Simulation summary

Tl5YTe4 (space group C2/m) by r2SCAN+rVV10 -> unit cell volume (Z = 2) 687.6 Å³
tetragonal PtRhB2 (space group I-4m2) by AM05 -> unit cell volume 105.7 Å³, number of atoms in the cell 8
MoAu2Ag (space group P4/mmm) by PBEsol -> unit cell volume (Z = 1) 65.12 Å³
orthorhombic silver metasilicate (space group P2_12_12_1) by r2SCAN+rVV10 -> conventional cell volume 317.0 Å³, number of formula units Z 4
tetragonal Zr3C2 (space group P4/mbm) by PBEsol -> cell volume V 132.2 Å³, number of formula units Z 2
FeSc2O4(OH) (space group Cc) by r²SCAN -> cell volume (Z = 4) 413.6 Å³
monoclinic SrSe4 (space group C2/c) by HISS -> volume of the conventional unit cell 577.2 Å³, number of formula units Z 4, volume per atom 28.86 Å³
MgHgZn2S4 (space group P-4m2) by HSE06 -> unit-cell volume (8 atoms) 176.3 Å³
BiSbSe2Te (space group R3m) by r2SCAN+rVV10 -> cell volume V (hexagonal axes) 448.8 Å³, number of formula units Z 3
cubic Mn4Ag3AuCu4Al4 (space group P-43m) by PBEsol -> volume of the conventional unit cell 225.4 Å³, number of formula units Z 1
hexagonal Cu7Al (space group P-6m2) by PET-MAD-S 1.6 (machine-learned potential) -> unit cell volume 94.48 Å³, number of formula units Z 1, volume per atom 11.81 Å³
triclinic Cu2ZnB2S5 (space group P1) by r²SCAN -> unit cell volume 151.0 Å³, number of formula units Z 1